DFT results

Ru(Se2O5)(SeO4) [No. 9] by r²SCAN => largest spin moment within a sphere 1.07 μB, mean spin splitting in the top 1 eV of filled states 0.047 eV, mean spin splitting in the bottom 1 eV of empty states 0.035 eV, best other order less best altermagnet 0.5 meV per magnetic atom
Fe2Pd5Au5 [No. 12] by r²SCAN => largest spin moment within a sphere 3.55 μB
Rb5CmO4 [No. 59] by r2SCAN+rVV10 => largest spin moment within a sphere 6.12 μB
HfTaMn2Ir2Al2 [No. 115] by r²SCAN => largest spin moment within a sphere 3.46 μB, best other order less best altermagnet -4.1 meV per magnetic atom